Calculated properties

We ran r2SCAN+rVV10 on monoclinic Cs₂La₂CeS₆ in C2/m (at 300 K) and found that its frequency below which heat is carried (50%) is 59 cm-1 and its frequency below which heat is carried (90%) is 114 cm-1.
When orthorhombic Li₃FeN₂ in Ibam (at 600 K) is calculated with r²SCAN, the frequency below which heat is carried (50%) is 144 cm-1 and the frequency below which heat is carried (90%) is 365 cm-1.